{"formula": "Ca-Ir-Ga-Al compound Ca2Ir4Ga3Al", "sg": "P-4m2, tetragonal", "case": "gallium-site indium (4-fold site), 1 in every 12 substituted", "xc": "r2SCAN", "a-axis length [Å]": 4.226, "unit-cell edge length c [Å]": 10.24, "avg. dopant–NN distance (4 neighbors) [Å]": 2.636, "lattice volume change on a per-atom basis [%]": 1.019}
{"formula": "sodium copper fluoride NaCuF3", "sg": "P21/c, monoclinic", "case": "(001) slab, Na-terminated, with F beneath", "xc": "r2SCAN", "mean tensile surface stress (τ11 + τ22)/2 [N/m]": 0.0}